1. TaNbC2 (R-3m): RPA on RPBE's orbitals, for r2SCAN's lowest face E_surf (RPA) 1.98 J/m²